| Compound | Space group | Method | Surface ionization potential (semilocal DFT) [eV] | Surface semi-local DFT electron affinity (EA) [eV] |
|---|---|---|---|---|
| Nb₂MoO₁₄S₂(0001) surface | R3̄ | r2SCAN+rVV10 | 9.77 | 7.95 |